According to DFT-r2SCAN, Ag₅CuMg₆ (Cmmm, orthorhombic) has a unit cell volume of 421.7 Å³ and a number of atoms in the cell of 24.

According to PBE+D3(BJ), Hf₂S₈TiZr (P2/m, monoclinic) has a unit cell volume (12 atoms) of 250.5 Å³.

According to DFT-r2SCAN, Mo₂O₇Pb₃ (I4/mmm, tetragonal) has a unit cell volume (24 atoms) of 330.5 Å³ and a volume per atom of 13.77 Å³.

At the r2SCAN+rVV10 level, BaCuSSe₂Sm (Cmcm, orthorhombic) shows a unit cell volume of 599.3 Å³, a number of atoms in the cell of 24 and a volume per atom of 24.97 Å³.

At the DFT-r2SCAN level, W7Ir (C2/m) shows a unit cell volume of 251.6 Å³ and a number of atoms in the cell of 16.

According to DFT (LDA), K2CdSe2O6 (R-3m) has a unit cell volume (hexagonal axes, Z = 3) of 508.3 Å³ and a volume per atom of 15.40 Å³.

According to DFT (LDA), Mg2Co3Ni3C2 (P-4m2) has a unit cell volume of 102.5 Å³, a number of atoms in the cell of 10 and a volume per atom of 10.25 Å³.

According to DFT-PBEsol, F₂TeTh (Pmmn, orthorhombic) has a unit cell volume of 151.5 Å³, a number of formula units Z of 2 and a volume per atom of 18.94 Å³.

According to DFT (LDA), Cu₂MgO₄ (I4₁/a, tetragonal) has a unit cell volume of 264.1 Å³ and a number of formula units Z of 4.

According to DFT-r2SCAN, BiCa₂O₆V (Cmc2₁, orthorhombic) has a unit cell volume of 587.6 Å³ and a number of atoms in the cell of 40.

At the r2SCAN+rVV10 level, INb₂Te₆ (P2₁/c, monoclinic) shows a unit cell volume (36 atoms) of 1124 Å³.

According to DFT (LDA), BeCdHgSe₃ (P3m1, trigonal) has a unit cell volume (Z = 1) of 142.0 Å³.